First-principles data

* monoclinic GaIn2AlP3Sb [Pm, No. 6]: GGA-PBEsol unit-cell volume 198.3 Å³, number of atoms in the cell 8, volume per atom 24.79 Å³
* Ti6AlSiC4 [P-6m2]: MACE-MPA-0 (machine-learned potential) unit-cell volume (12 atoms) 148.2 Å³
* rhombohedral LaFCl2 [R3m, No. 160]: HSE06+D3 unit-cell volume (hexagonal axes) 293.7 Å³, number of atoms in the cell 12
* rocksaline MoMgN2: r²SCAN unit-cell volume (Z = 2) 77.20 Å³, volume per atom 9.649 Å³
* triclinic PdNiPt2Te8 [P-1, No. 2]: rVV10 unit-cell volume 310.4 Å³, number of atoms in the cell 12, volume per atom 25.86 Å³
* orthorhombic NiCrO5P [Pnma, No. 62]: r²SCAN unit-cell volume 336.0 Å³, number of atoms in the cell 32
* hexagonal V4GePN2 [P-6m2, No. 187]: GGA-PBEsol unit-cell volume 88.22 Å³, number of atoms in the cell 8, volume per atom 11.03 Å³
* trigonal ZnMgSe2 [P3m1, No. 156]: GGA-PBEsol unit-cell volume 297.8 Å³, number of formula units Z 3, volume per atom 24.82 Å³